Computed values

We ran r2SCAN+rVV10 with HSE06 band edges on the point defect F_Se in cristobalite-like GeSe2 (No. 122) and found that its (-1/0) acceptor level above the valence band is 1.21 eV and its (-1/0) acceptor level below the conduction band is 1.17 eV.
We ran r2SCAN+rVV10 with HSE06 band edges on the point defect S_Bi in TlBiS2 (No. 166) and found that its (0/+1) donor level above the valence band is 0.15 eV, its (0/+1) donor level below the conduction band is 0.68 eV, its (-1/0) acceptor level above the valence band is 0.21 eV and its (-1/0) acceptor level below the conduction band is 0.63 eV.
When the point defect As_Zn in ZnO is calculated with HSE06, the (+1/+3) transition level above the valence band is 1.76 eV and the (+1/+3) transition level below the conduction band is 0.77 eV.
When the point defect F_O in theta-Al2O3 is calculated with HSE06, the (-1/+1) transition level above the valence band is 6.08 eV and the (-1/+1) transition level below the conduction band is 0.48 eV.
When interstitial H in Hg2CdZnS4 (I-42m) is calculated with r2SCAN with HSE06 band edges, the (0/+1) donor level above the valence band is 1.36 eV and the (0/+1) donor level below the conduction band is 0.01 eV.
We ran HSE06 on Al on Si's site next to P on Si's site in HfSiO4 (I41/amd) and found that its (0/+1) donor level above the valence band is 0.41 eV and its (0/+1) donor level below the conduction band is 6.83 eV.
We ran HSE06 on the point defect F_O in Gd2S3-type Y2O3 (multiplicity 4, Wyckoff letter c, fractional position 0.03, 0.25, 0.39) and found that its (0/+1) donor level above the valence band is 4.26 eV and its (0/+1) donor level below the conduction band is 0.02 eV.
We ran r2SCAN with HSE06 band edges on Ce on Li's site in Li4UO5 (I4/m) (remark: further charges may be stable) and found that its (+2/+3) triple donor level above the valence band is 2.00 eV and its (+2/+3) triple donor level below the conduction band is 2.04 eV.
When the point defect V_Mg in MgScGaO4 (No. 74) is calculated with DD-RSH-CAM, the (0/+2) transition level above the valence band is 1.64 eV, the (0/+2) transition level below the conduction band is 4.79 eV, the (-1/0) acceptor level above the valence band is 2.32 eV, the (-1/0) acceptor level below the conduction band is 4.10 eV, the (-2/-1) double acceptor level above the valence band is 2.91 eV and the (-2/-1) double acceptor level below the conduction band is 3.51 eV.
We ran HSE06 on the point defect F_O in ZnSb2O6 (No. 136) (8j, frac. coords. 0.3 0.3 0.33) and found that its (0/+1) donor level above the valence band is 2.74 eV and its (0/+1) donor level below the conduction band is 0.03 eV.
We ran r2SCAN with HSE06 band edges on P on Si's site in Ba2Si5N8 (Pmn21) (site 2a at 0 0.95 0.69) and found that its (0/+1) donor level above the valence band is 3.94 eV and its (0/+1) donor level below the conduction band is 0.19 eV.
When the point defect Y_Sb in orthorhombic Sb2Se3 (multiplicity 4, Wyckoff letter c, fractional position 0.03, 0.25, 0.17) is calculated with HSE06, the (0/+2) transition level above the valence band is 0.35 eV and the (0/+2) transition level below the conduction band is 1.09 eV.